Calculated properties

The (10-10) face of Fe<sub>6</sub>Si<sub>2</sub>B [P-62m, #189] was studied in DFT-r2SCAN, where its work function equals 4.70 eV.
The (101) face of NbAs [I4<sub>1</sub>md, #109] (top layer As, then Nb) was studied in DFT-r2SCAN, where its work function equals 4.90 eV.
The (011) surface of Y3Ag2Zn9 [Immm] (ending in Zn over Zn and YAgZn) was studied in DFT-r2SCAN, where its work function equals 4.11 eV.
Within HSE03, a (100) film of IrB (about 8 Å thick, with Pt for the outermost Ir) is found to have a work function of 5.16 eV.
The (11-20) face of Ir<sub>2</sub>MgBa<sub>3</sub>O<sub>9</sub> [P6<sub>3</sub>/mmc, #194] was studied in DFT-r2SCAN, where its work function equals 4.55 eV.
Within DFT-r2SCAN, the (111) face of AlMoFe<sub>2</sub> [Fm-3m, #225] (top layer Fe, then Mo) is found to have a work function of 4.20 eV.
Within DFT-r2SCAN, the (131) surface of ScZr2Cu3Al3 [Amm2] (ending in CuAl over Zr) is found to have a work function of 4.40 eV.
Within DFT (LDA), the (100) face of Sn<sub>4</sub>Cu [P4/nbm, #125] (9.4 Å film) is found to have a work function of 4.53 eV.
The (001) face of zeta-Zn<sub>13</sub>Fe (top layer half a layer of Zn, then Zn and Zn) was studied in DFT-r2SCAN, where its work function equals 4.05 eV.
Within DFT-r2SCAN, the (0001) face of Fe<sub>5</sub>NiO<sub>8</sub> [R-3m, #166] (top layer half a layer of Ni, then Fe) is found to have a work function of 4.06 eV.
Within DFT-r2SCAN, the (131) face of C49 TiGe<sub>2</sub> is found to have a work function of 4.47 eV.
Within HISS, the (11-20) face of SnTa<sub>4</sub>C<sub>2</sub>As [P-6m2, #187] (8.1 Å film) is found to have a work function of 4.29 eV.
Within DFT-r2SCAN, the (110) surface of Cu2MnAlSe4 [I-4] (ending in CuAlSe2 over CuMnSe2) is found to have a work function of 5.55 eV.
Within DFT (LDA), a (110) film of Ti6C5 (about 9 Å thick, with Hf for the outermost Ti) is found to have a work function of 2.85 eV.
The (001) surface of SrAu2Al2 [I4/mmm] was studied in DFT-r2SCAN, where its work function equals 2.02 eV.
Within DFT-r2SCAN, the (11-2) surface of Ho2Al3Si2 [C2/m] is found to have a work function of 3.87 eV.